Na2CdZn3AlGaTe8 [P1] was studied in MACE-MPA-0 (machine-learned potential), where its volume of the conventional unit cell equals 534.9 Å³, its number of formula units Z equals 1 and its volume per atom equals 33.43 Å³. Within MACE-MPA-0 (machine-learned potential), Al4PAsSb2 [I-4] is found to have a volume of the unit cell of 406.3 Å³, a number of atoms in the cell of 16 and a volume per atom of 25.40 Å³. Within DFT (LDA), Li2Y [Fd-3m] is found to have a unit cell volume of 522.3 Å³ and a number of atoms in the cell of 24. α-BiB3O6 [C2] was studied in DFT-r2SCAN, where its unit-cell volume (20 atoms) equals 227.4 Å³ and its volume per atom equals 11.37 Å³. Ag2Zn2O3(O2) [C2] was studied in r²SCAN+rVV10, where its volume of the conventional unit cell equals 234.5 Å³, its number of formula units Z equals 2 and its volume per atom equals 13.03 Å³. Within DFT-PBEsol, La2NiZn2 [Cmcm] is found to have a unit cell volume (20 atoms) of 436.8 Å³. CsY2F7 [Cmmm] was studied in DFT-HSE06, where its cell volume V equals 357.8 Å³ and its number of atoms in the cell equals 20. Within DFT-r2SCAN, Ti5PtZn2 [P-4m2] is found to have a volume of the conventional unit cell of 124.5 Å³ and a number of atoms in the cell of 8.